At the BEEF-vdW level, HgRuBa2O6 in #225 shows a unit cell volume of 620.8 Å³ and a number of atoms in the cell of 40. According to rev-vdW-DF2, SbTe2 in #164 has a unit cell volume (Z = 1) of 95.61 Å³.